First-principles data

Al5P3As2 (Imm2) by PBEsol -> volume of the unit cell 428.1 Å³, number of formula units Z 2, volume per atom 21.41 Å³
Sc2Ir3Ga (P-3m1) by r2SCAN -> volume of the unit cell 186.2 Å³, number of formula units Z 2
Rb2Pb2AsBi (P3m1) by PBEsol -> volume of the unit cell 227.9 Å³, number of formula units Z 1
Ga-1212 Sr2EuCu2GaO7 by r²SCAN+U -> volume of the unit cell 683.3 Å³, number of atoms in the cell 52
CsLiTeBr4Cl2 (C2) by PBEsol -> volume of the unit cell 642.1 Å³, number of formula units Z 2
LuBi3O6 (R-3) by HSE06 -> volume of the unit cell (hexagonal axes, Z = 6) 1031 Å³
Cd5S2Se3 (I-4m2) by HSE06 -> volume of the unit cell 550.8 Å³, number of formula units Z 2
NaTlTeCl6 (P312) by r²SCAN+rVV10 -> volume of the unit cell 275.8 Å³, number of formula units Z 1